Simulation summary

Mn3Fe3SiAs2 in P-62m
functional: r2SCAN
cell volume (9 atoms): 113.6 Å³

GeO$_{2}$ in P6$_{4}$22
functional: PBEsol
cell volume: 148.1 Å³
number of atoms in the cell: 9

Ba$_{6}$Bi$_{3}$N$_{2}$ in I4/mmm
functional: PBEsol
cell volume (Z = 2): 789.9 Å³

TiMoN2 in P312
functional: HSE06
cell volume: 115.1 Å³
number of formula units Z: 3

Ba$_{3}$GeS$_{4}$ in Pm-3m
functional: MACE-MPA-0 (machine-learned potential)
cell volume (Z = 1): 247.4 Å³

LuTa$_{3}$O$_{9}$ in P2$_{1}$
functional: r2SCAN
cell volume (Z = 2): 315.6 Å³

Ni$_{2}$Cu in P2/m
functional: EAM (force field)
cell volume: 67.14 Å³
number of formula units Z: 2

InCoS$_{2}$ in R-3m
functional: LDA
cell volume (hexagonal axes): 214.0 Å³
number of atoms in the cell: 12

BaSrHfTiO$_{6}$ in F-43m
functional: PBE
cell volume (40 atoms): 542.3 Å³

Ca2Ni4Ag3 in Cmcm
functional: PBE
cell volume (36 atoms): 642.6 Å³

Ta$_{4}$IrCu$_{3}$ in Pmmm
functional: r2SCAN
cell volume (Z = 1): 120.3 Å³
volume per atom: 15.04 Å³

CaAl$_{2}$TiO$_{6}$ in R3
functional: MS-PBEl
cell volume (hexagonal axes): 303.6 Å³
number of atoms in the cell: 30